DFT results

compound & symmetry & theory & result \\
\hline
Cu2GeCl6 & R-3 & PET-OMat-S+D3(BJ) (machine-learned potential) & unit-cell volume (hexagonal axes) 572.8 Å³; number of formula units Z 3; volume per atom 21.22 Å³ \\
Zn2GaO2N & Cmc21, No. 36 & HSE06+D3 & unit-cell volume 276.5 Å³; number of formula units Z 4 \\
In2GaAl2P5 & R3m & PET-MAD-S 1.6 (machine-learned potential) & unit-cell volume (hexagonal axes) 674.6 Å³; number of formula units Z 3 \\
famatinite-type InGa3N4 & - & DFT-LDA & cell volume 193.5 Å³; number of formula units Z 2 \\
NaCl-type MnN & - & r²SCAN & cell volume (Z = 4) 73.44 Å³ \\
TaWN2 & P3m1, No. 156 & r²SCAN & volume of the unit cell 98.92 Å³; number of formula units Z 2; volume per atom 12.36 Å³ \\
Sr2Ca3Pd4 & P21/c & r²SCAN & conventional cell volume (18 atoms) 466.0 Å³ \\
BaLaFeSbO6 & Cm, No. 8 & GGA-PBEsol & unit-cell volume 263.9 Å³; number of atoms in the cell 20; volume per atom 13.20 Å³ \\
Pb3Zn2Te5 & I-4m2, No. 119 & r2SCAN+rVV10 & cell volume V 759.0 Å³; number of formula units Z 2 \\
In4GaP5 & R-3m & MACE-MPA-0 (machine-learned potential) & conventional cell volume (hexagonal axes) 606.1 Å³; number of formula units Z 3; volume per atom 20.20 Å³ \\
Ta3W2Mo & P4/mmm, No. 123 & r²SCAN & unit cell volume 100.4 Å³; number of atoms in the cell 6; volume per atom 16.74 Å³ \\
ordered SrSe0.5Te0.5 & P4/mmm, No. 123 & PET-MAD-S 1.6 (machine-learned potential) & cell volume 136.6 Å³; number of atoms in the cell 4 \\
Sb2SeTe2 & R3m, No. 160 & rev-vdW-DF2 & unit cell volume (hexagonal axes) 921.5 Å³; number of formula units Z 6; volume per atom 30.72 Å³ \\
TiSi2O6 & C2 & SevenNet-0 (machine-learned potential) & volume of the unit cell 285.3 Å³; number of formula units Z 2 \\
LuRh3B & Pm-3m, No. 221 & GGA-PBE & volume of the conventional unit cell (5 atoms) 72.73 Å³ \\
α-Zr5Si4 & - & r²SCAN & unit cell volume 666.0 Å³; number of formula units Z 4; volume per atom 18.50 Å³ \\